Calculated properties

Formula & Symmetry & Method & Remark & Result \\
\hline
Y3CuSnSe7 & P63 & PET-OMAD-S (machine-learned potential) & - & volume of the unit cell (Z = 2) 556.6 Å³ \\
trigonal Hf$_2$ZrCN$_2$ & P$\bar{3}$m1, no. 164 & PET-OMat-S (machine-learned potential) & - & cell volume (Z = 1) 72.76 Å³ \\
TiSn2O4 & P42/mbc & r2SCAN+rVV10 & - & unit cell volume (Z = 4) 424.5 Å³ \\
rhombohedral Mg$_3$IrO$_6$ & R$\bar{3}$, no. 148 & revTPSS & - & cell volume (hexagonal axes) 655.7 Å³; number of formula units Z 6 \\
ScAsTe3 & C2/m & r2SCAN+rVV10 & - & conventional cell volume (20 atoms) 597.8 Å³ \\
LuCo2Ge2 & I4/mmm & DFT-PBEsol & - & unit-cell volume 148.1 Å³; number of formula units Z 2 \\
tetragonal SiGe$_3$S$_8$ & I$\bar{4}$2m, no. 121 & r2SCAN+D3(BJ) & - & cell volume V (24 atoms) 522.2 Å³ \\
cubic FeRh$_2$Zn & Fm$\bar{3}$m, no. 225 & DFT-r2SCAN & - & cell volume (16 atoms) 212.0 Å³ \\
KHgF3 & Pm-3m & DFT-r2SCAN & - & cell volume 92.24 Å³; number of atoms in the cell 5; volume per atom 18.45 Å³ \\
Cu2AlBS4 & Pc & DFT-r2SCAN & - & volume of the unit cell 258.9 Å³; number of atoms in the cell 16; volume per atom 16.18 Å³ \\
trigonal HfSi$_2$C$_3$ & P3m1, no. 156 & rev-vdW-DF2 & - & volume of the conventional unit cell (6 atoms) 70.12 Å³; volume per atom 11.69 Å³ \\
orthorhombic Cd$_2$SiO$_4$ & Pnma, no. 62 & DFT-HSE06 & - & volume of the unit cell 439.3 Å³; number of formula units Z 4 \\
trigonal Be$_{12}$SiB$_6$ & P3m1, no. 156 & DFT-r2SCAN & - & cell volume V 150.9 Å³; number of formula units Z 1 \\
orthorhombic MgLaAgSiGe & C222$_1$, no. 20 & OFR2 & - & unit-cell volume (Z = 4) 408.0 Å³ \\
AgCuZnSiSe4 & I-4 & AM05 & - & unit cell volume (Z = 2) 357.2 Å³ \\
tetragonal NaHgSbTe$_4$ & I$\bar{4}$, no. 82 & DFT-PBEsol & - & conventional cell volume (Z = 2) 527.6 Å³ \\
monoclinic C$_9$H$_{20}$Cl$_4$N$_4$O$_2$Si & P2$_1$, no. 4 & r2SCAN+rVV10 & - & unit cell volume 820.0 Å³; number of atoms in the cell 80 \\
orthorhombic PbZnS$_2$ & Pmn2$_1$, no. 31 & DFT-HSE06 & - & cell volume V (8 atoms) 208.7 Å³; volume per atom 26.09 Å³ \\
MnPt3 & P4/mmm & PET-OMat-S (machine-learned potential) & not the ground state & unit cell volume 56.92 Å³; number of atoms in the cell 4; volume per atom 14.23 Å³ \\
WPt8 & I4/mmm & EAM (force field) & - & volume of the conventional unit cell (18 atoms) 276.2 Å³ \\
orthorhombic BaAgIn$_2$Ge & Imm2, no. 44 & DFT-r2SCAN & doubtful: it relaxed to a cell whose proportions differ from the given one's by over 8% & unit cell volume 263.4 Å³; number of formula units Z 2 \\
monoclinic Na$_2$AgUS$_4$ & P2/m, no. 10 & DFT-r2SCAN & - & unit-cell volume 174.3 Å³; number of atoms in the cell 8 \\
Al3GaGeSb2Te & Cm & r2SCAN+D3(BJ) & - & conventional cell volume 442.2 Å³; number of atoms in the cell 16 \\
ZnPb4Te2Se3 & Cm & PET-OMat-S (machine-learned potential) & - & cell volume V 622.7 Å³; number of formula units Z 2 \\